DFT results

triclinic K3ZnF6 (space group P-1) / PET-MAD-S 1.6 (machine-learned potential) / unit cell volume 161.6 Å³ / number of formula units Z 1 / volume per atom 16.16 Å³
rhombohedral W2NiAl3 (space group R-3m) / DFT-HSE06 / unit cell volume (hexagonal axes) 244.0 Å³ / number of formula units Z 3
tetragonal AlIrZn2 (space group I-4m2) / PET-OMat-S (machine-learned potential) / cell volume V (8 atoms) 113.4 Å³ / volume per atom 14.17 Å³
monoclinic Au6Sn2Bi (space group C2/c) / DFT-r2SCAN / unit cell volume 792.2 Å³ / number of formula units Z 4